DFT results

[HSE06 hybrid DFT] Cs3K2AgSb2 (R-3m), -1.5% biaxial strain in the (0001) plane: out-of-plane strain normal to (0001) = 0.439 %
[HSE06 hybrid DFT] rhombohedral Li1 O6 Sc2 Ta1 (R3, no. 146), +1.5% (0001) biaxial strain: out-of-plane strain normal to (0001) = -0.857 %
[r2SCAN meta-GGA] Ru7Rh2Ni (P3m1), -4.5% biaxial strain in the (0001) plane: out-of-plane strain normal to (0001) = 2.866 %
[r²SCAN+D3(BJ)] rhombohedral Sb8 Se9 (R-3m, no. 166), +1% (0001) biaxial strain: out-of-plane strain normal to (0001) = -1.368 %